Calculated properties

Formula, Symmetry, System, Functional, Remark, Result, expt.
Rb2SeCl4, I4/mmm, -, r2SCAN+rVV10, -, convex hull distance ΔE_hull 44 meV/atom; atomization energy per atom 2.89 eV atom⁻¹; ρ 2.91 g/cm3, -
Zr3TeBr7, P3m1, -, HSE06 hybrid DFT, -, calculated minimum direct band gap 1.31 eV; calculated band-gap energy (incl. SOC) 1.15 eV, -
Mg5AgGa6, Immm, -, r2SCAN meta-GGA, -, Ag 4d PDOS at E_F (states/eV/Ag atom) 0.065; Ga 4s PDOS at E_F (states/eV/Ga atom) 0.091; Ga 4p PDOS at E_F (states/eV/Ga atom) 0.40, -
α-tin monoxide, P4/nmm, complex of oxygen-site fluorine and tin-site yttrium, HSE06 hybrid DFT, F_O–Y_Sn(+2) has rearranged away from the named sites, metastable double donor level (2+/+) above E_v 0.41 eV, -
Co3O2F4, P-1, -, HSE06 hybrid DFT, -, maximum magnitude of the atomic-sphere moment μ(O) 0.32 Bohr magnetons; maximum magnitude of the atomic-sphere moment μ(F) 0.11 Bohr magnetons, -
CsPbPO4, Pnma, -, r2SCAN meta-GGA, -, electron DOS effective mass 1.8 m₀; effective density of states in the conduction band at 300 K 6.1e+19 cm^-3; energy difference between the first and second conduction bands 0.26 eV; m_h 3.0 m₀; hole DOS effective mass 7.5 m₀; hole effective density of states (Nv) at 300 K 5.1e+20 cm^-3, -
Sr2Pb2EuCu3O8, P4/mmm, -, r2SCAN+U, -, electric field gradient V_zz at Sr -1.58 ×10²¹ V/m²; EFG asymmetry parameter η at the Sr site 0.00; magnitude of C_Q(Sr) 11.6 MHz; highest NQR transition frequency for Sr 1.94 MHz; electric field gradient V_zz at Pb -63.3 ×10²¹ V/m²; EFG asymmetry parameter η at the Pb site 0.00, -
defect chalcopyrite zinc gallium selenide, -, "gallium-site magnesium, site 2c at 0 0.5 0.25", r2SCAN with HSE06 band edges, further charges may be stable, acceptor level (0/-) above E_v 0.51 eV; acceptor level (0/-) below E_c 2.00 eV, -
Zr3TaSe8, R-3m, -, r2SCAN+rVV10, -, bulk modulus 37 GPa, -
SrAuIn2Ge, I4mm, -, HSE03, -, lowest q = 0 optical phonon frequency ν_opt (minus sign if imaginary) 55.97 cm^-1, -
rhombohedral KIO3, R3m, -, r2SCAN+rVV10, -, heat of formation -1.0 eV atom⁻¹, KIO3 (P1): formation enthalpy -501.4 kJ/mol (298 K)
MgB12C2, Imma, "carbon-site nitrogen, in the growth that favours it most", r2SCAN with HSE06 band edges, -, charge-state +1 formation energy (E_F at the VB maximum) 0.53 eV; charge-state 0 formation energy (E_F at the VB maximum) 2.20 eV; charge-state -1 formation energy (E_F at the VB maximum) 4.83 eV, -
Cs3Rb3AlF8, R-3m, -, r2SCAN meta-GGA, -, intraband plasma frequency 0.81 eV; RMS Fermi velocity 2.28 ×10⁵ m/s; product of electrical resistivity ρ and carrier mean free path λ 189 ×10⁻¹⁶ Ω m²; min. plasma freq. 0.67 eV; maximum Drude plasma frequency 0.87 eV; best-axis ρλ 161 ×10⁻¹⁶ Ω m², -
(100) lanthanum copper oxysulfide surface, P4/nmm, "terminated by LaCuOS over LaCuOS, from the bulk band edges", HSE06 hybrid DFT, -, surface ionization potential 4.3 eV, -
CrV2S4, C2/m, "neutral S vacancy, site 4i at 0.37 0 0.03, S-rich", r2SCAN meta-GGA, -, formation enthalpy 3.4 eV, -
La7Ag, Fm-3m, -, r2SCAN meta-GGA, -, unscreened plasma energy of the conduction electrons 3.08 eV; lowest-energy plasmon 9.66 eV; plasmonic FOM (−Re ε/Im ε) at 633 nm 0.86; solar absorptivity of the opaque material 25 %; T_vis of a 10 nm film 20 %; average interband ε₂ between 800 and 2500 nm 71, -